Calculated properties

1. PtCu3 (space group Pm-3m, No. 221), Al substituting for Cu, 1/24 substitution: r2SCAN+SOC density of states N(E) averaged over approximately E_F ± 0.4 eV 0.345 states/eV per atom
2. Al4Ti3C6 (space group R-3m, No. 166): HSE06 density of states N(E) averaged over approximately E_F ± 0.4 eV 0.107 states/eV per atom